AlSrAs (space group Pnma, no. 62) was studied in r2SCAN+rVV10, where its principal component of the electric field gradient at the strontium site equals 3.17 ×10²¹ V/m², its EFG asymmetry parameter η at the Sr site equals 0.21, its Sr quadrupolar coupling constant CQ (absolute value) equals 23.4 MHz, its highest-frequency Sr NQR line equals 3.89 MHz, its principal component of the electric field gradient at the aluminum site equals 2.64 ×10²¹ V/m² and its EFG asymmetry parameter η at the Al site equals 0.47. Rh2NiSc6 (space group Fmmm, no. 69) was studied in r2SCAN meta-GGA, where its principal component of the electric field gradient at the nickel site equals 0.74 ×10²¹ V/m², its EFG asymmetry parameter η at the Ni site equals 0.36, its Ni quadrupolar coupling constant CQ (absolute value) equals 2.90 MHz, its highest-frequency Ni NQR line equals 1.48 MHz, its principal component of the electric field gradient at the rhodium site equals -1.41 ×10²¹ V/m² and its EFG asymmetry parameter η at the Rh site equals 0.51. Within r2SCAN meta-GGA, SnGaCoLa2 (space group P4/mmm, no. 123) is found to have a principal component of the electric field gradient at the lanthanum site of 17.1 ×10²¹ V/m², an EFG asymmetry parameter η at the La site of 0.41, a La quadrupolar coupling constant CQ (absolute value) of 85.4 MHz, a highest-frequency La NQR line of 18.0 MHz, a principal component of the electric field gradient at the cobalt site of -16.7 ×10²¹ V/m² and an EFG asymmetry parameter η at the Co site of 0.00. Within r2SCAN+rVV10, Cs3AsO3 (space group P213, no. 198) is found to have a principal component of the electric field gradient at the arsenic site of -20.8 ×10²¹ V/m², an EFG asymmetry parameter η at the As site of 0.00, an As quadrupolar coupling constant CQ (absolute value) of 157 MHz, a highest-frequency As NQR line of 78.3 MHz, a principal component of the electric field gradient at the oxygen site of 9.36 ×10²¹ V/m² and an EFG asymmetry parameter η at the O site of 0.10. LiSeH·H2O (space group C2/m, no. 12) was studied in r2SCAN+rVV10, where its principal component of the electric field gradient at the lithium site equals -0.127 ×10²¹ V/m², its EFG asymmetry parameter η at the Li site equals 0.30, its Li quadrupolar coupling constant CQ (absolute value) equals 0.123 MHz, its highest-frequency Li NQR line equals 0.063 MHz, its principal component of the electric field gradient at the oxygen site equals -11.6 ×10²¹ V/m² and its EFG asymmetry parameter η at the O site equals 0.93. InSe (space group Pnnm, no. 58) was studied in r2SCAN+rVV10, where its principal component of the electric field gradient at the indium site equals -15.8 ×10²¹ V/m², its EFG asymmetry parameter η at the In site equals 0.18, its In quadrupolar coupling constant CQ (absolute value) equals 295 MHz, its highest-frequency In NQR line equals 49.0 MHz, its principal component of the electric field gradient at the selenium site equals -9.83 ×10²¹ V/m² and its EFG asymmetry parameter η at the Se site equals 0.80. Within r2SCAN+rVV10, RuCs2O3 (space group P-62c, no. 190) is found to have a principal component of the electric field gradient at the ruthenium site of -8.72 ×10²¹ V/m², an EFG asymmetry parameter η at the Ru site of 0.00, a Ru quadrupolar coupling constant CQ (absolute value) of 96.9 MHz, a highest-frequency Ru NQR line of 29.1 MHz, a principal component of the electric field gradient at the oxygen site of 3.79 ×10²¹ V/m² and an EFG asymmetry parameter η at the O site of 0.32. Within r2SCAN meta-GGA, W2NaK3O8 (space group C2/c, no. 15) is found to have a principal component of the electric field gradient at the sodium site of -0.69 ×10²¹ V/m², an EFG asymmetry parameter η at the Na site of 0.33, a Na quadrupolar coupling constant CQ (absolute value) of 1.73 MHz, a highest-frequency Na NQR line of 0.880 MHz, a principal component of the electric field gradient at the tungsten site of -13.0 ×10²¹ V/m² and an EFG asymmetry parameter η at the W site of 0.99. C14H13BrN2PdS (space group P-1, no. 2) was studied in r2SCAN+rVV10, where its principal component of the electric field gradient at the sulfur site equals -21.2 ×10²¹ V/m², its EFG asymmetry parameter η at the S site equals 0.69, its S quadrupolar coupling constant CQ (absolute value) equals 35.6 MHz, its highest-frequency S NQR line equals 19.2 MHz, its principal component of the electric field gradient at the bromine site equals 31.5 ×10²¹ V/m² and its EFG asymmetry parameter η at the Br site equals 0.35. Within r2SCAN+rVV10, Pb2BaAs2 (space group R-3m, no. 166) is found to have a principal component of the electric field gradient at the arsenic site of -6.50 ×10²¹ V/m², an EFG asymmetry parameter η at the As site of 0.00, an As quadrupolar coupling constant CQ (absolute value) of 48.9 MHz and a highest-frequency As NQR line of 24.4 MHz. Al11RuCa (space group C2/m, no. 12) was studied in r2SCAN meta-GGA, where its principal component of the electric field gradient at the calcium site equals 0.83 ×10²¹ V/m², its EFG asymmetry parameter η at the Ca site equals 0.62, its Ca quadrupolar coupling constant CQ (absolute value) equals 0.823 MHz, its highest-frequency Ca NQR line equals 0.169 MHz, its principal component of the electric field gradient at the ruthenium site equals 0.91 ×10²¹ V/m² and its EFG asymmetry parameter η at the Ru site equals 0.89. Within r2SCAN meta-GGA, AlGaCu4La2 (space group P-3m1, no. 164) is found to have a principal component of the electric field gradient at the lanthanum site of -10.1 ×10²¹ V/m², an EFG asymmetry parameter η at the La site of 0.00, a La quadrupolar coupling constant CQ (absolute value) of 50.2 MHz, a highest-frequency La NQR line of 10.8 MHz, a principal component of the electric field gradient at the gallium site of 4.10 ×10²¹ V/m² and an EFG asymmetry parameter η at the Ga site of 0.00. Ca3AgC4O12 (space group C2, no. 5) was studied in r2SCAN meta-GGA, where its principal component of the electric field gradient at the silver site equals -6.24 ×10²¹ V/m² and its EFG asymmetry parameter η at the Ag site equals 0.40. Within r2SCAN meta-GGA, tetragonal Na3SbS4 (space group P-421c) is found to have a principal component of the electric field gradient at the antimony site of 0.70 ×10²¹ V/m², an EFG asymmetry parameter η at the Sb site of 0.00, a Sb quadrupolar coupling constant CQ (absolute value) of 9.21 MHz, a highest-frequency Sb NQR line of 2.76 MHz, a principal component of the electric field gradient at the sulfur site of 19.3 ×10²¹ V/m² and an EFG asymmetry parameter η at the S site of 0.08. TaNb2Pt3 (space group Pmma) was studied in r2SCAN meta-GGA, where its principal component of the electric field gradient at the tantalum site equals 6.75 ×10²¹ V/m², its Ta quadrupolar coupling constant CQ (absolute value) equals 518 MHz, its highest-frequency Ta NQR line equals 111 MHz and its principal component of the electric field gradient at the niobium site equals -1.31 ×10²¹ V/m². Within r2SCAN meta-GGA, BiFe4Sb12 (space group Im-3, no. 204) is found to have a principal component of the electric field gradient at the iron site of 5.67 ×10²¹ V/m², an EFG asymmetry parameter η at the Fe site of 0.00, a principal component of the electric field gradient at the bismuth site of 0.00 ×10²¹ V/m², a principal component of the electric field gradient at the antimony site of -20.1 ×10²¹ V/m², an EFG asymmetry parameter η at the Sb site of 0.73 and a Sb quadrupolar coupling constant CQ (absolute value) of 264 MHz.